When the (0 6 1) face of SrCa2Zn2 [Cmmm] is calculated with r2SCAN, the surface energy σ is 0.58 J/m^2.
We ran r2SCAN on the (0 0 1) face of Ti4O [Pmmm] (a half layer of Ti2O termination above 2 Ti) and found that its surface energy σ is 2.54 J/m^2.
When the (30-31) face of Sc3CuAl3Si2 [P-62m] is calculated with r2SCAN, the surface energy σ is 1.56 J/m^2.
We ran LDA+U on the (0 1 0) face of FeNb2O6 [C2/m] (5.6 Å slab) (remark: doubtful: it includes the strain energy of another functional's geometry) and found that its surface energy σ is 1.18 J/m^2.
When the (0 0 1) face of Y2Sc3Rh2 [C2/m] (Sc termination above Rh) is calculated with r2SCAN, the surface energy σ is 1.18 J/m^2.
When the (10-10) face of ZrTi5 [P-62m] (4.4 Å slab) is calculated with PBEsol, the surface energy σ is 2.10 J/m^2.
When the (1 2 1) face of Dy2Ni3Si5 [Ibam] (spin-unpolarized) is calculated with r2SCAN, the surface energy σ is 1.65 J/m^2.
We ran r²SCAN+rVV10 on the (100) surface of Hf3Zr3O10Se2 [Pc] and found that its surface energy σ is 0.33 J/m^2.
We ran r2SCAN on the (10-10) face of Y3Mg [P63/mmc] and found that its surface energy σ is 0.94 J/m^2.
We ran r2SCAN on the (2 1 0) face of Hf5MnSb2 [I4/mcm] and found that its surface energy σ is 1.50 J/m^2.
We ran r²SCAN+rVV10 on the (1 1 0) face of Sc6Pt5 [Immm] and found that its surface energy σ is 1.59 J/m^2.
When the (0 2 1) face of Fe14CoAl [Cmmm] is calculated with r2SCAN, the surface energy σ is 2.54 J/m^2.
When the (0 1 0) face of Hf15WO32 [Cm] is calculated with r2SCAN, the surface energy σ is 1.43 J/m^2.
We ran r2SCAN on the (11-20) face of Hf6CoGeSb [P-6] (spin-unpolarized) and found that its surface energy σ is 1.80 J/m^2.
When the (100) surface of MnP-type IrSi [Pnma] (ending in Si over 2 Ir) is calculated with r2SCAN, the surface energy σ is 2.75 J/m^2.
When the (1 0 3) face of ordered Mg0.25Zn0.75Se [I-42m] is calculated with r2SCAN, the surface energy σ is 0.57 J/m^2.
We ran r2SCAN on the (02-21) face of Bi13O20 [R3] (remark: may be polar) and found that its surface energy σ is 0.49 J/m^2.
When the (0 1 0) face of Sc4BS3 [Cmmm] is calculated with r²SCAN+rVV10, the surface energy σ is 1.09 J/m^2.
We ran LDA on the (0 0 1) face of Ti3MoC3 [Cmcm] (4.3 Å slab) (remark: doubtful: it includes the strain energy of another functional's geometry) and found that its surface energy σ is 2.23 J/m^2.
We ran r2SCAN on the (1 1 1) face of Sr2AuBi [Fm-3m] and found that its surface energy σ is 0.49 J/m^2.
We ran r²SCAN+rVV10 on the (1 1 1) face of Cs2Cu3Au3S4 [Cm] (remark: may be polar) and found that its surface energy σ is 0.37 J/m^2.
We ran r2SCAN on the (2 0 -1) face of FeNi2Ge2 [Cm] and found that its surface energy σ is 1.45 J/m^2.
When the (001) surface of CrSbSe3 [Pnma] (ending in Se over Sb) is calculated with r²SCAN+rVV10, the surface energy σ is 0.28 J/m^2.
When the (20-21) face of IrB [P-6m2] is calculated with r2SCAN, the surface energy σ is 2.07 J/m^2.
When the (111) surface of HfSe2Cl2 [C2/m] is calculated with r²SCAN+rVV10, the surface energy σ is 0.25 J/m^2.
We ran r²SCAN+rVV10 on the (0 0 1) face of Sr4Bi2O [I4mm] and found that its surface energy σ is 0.49 J/m^2.
When the (10-2) surface of Co3NiAlSi3 [P1] (no spin) is calculated with r2SCAN, the surface energy σ is 2.30 J/m^2.
When the (101) surface of BaPbZrPoO6 [C2/c] is calculated with r2SCAN, the surface energy σ is 0.55 J/m^2.
When the (2 1 1) face of Tm4NiAl [F-43m] (spin-unpolarized) is calculated with r2SCAN, the surface energy σ is 1.35 J/m^2.
When the (10-10) surface of TaMo2 [P-3m1] is calculated with r2SCAN, the surface energy σ is 3.18 J/m^2.
We ran r2SCAN on the (1 0 0) face of ThCo2Sn2 [P4/nmm] (ThCo2Sn2 termination above ThCo2Sn2) and found that its surface energy σ is 1.17 J/m^2.
When the (0001) face of 2H-VS2 [P63/mmc] (S termination above V) is calculated with r²SCAN+rVV10, the surface energy σ is 0.19 J/m^2.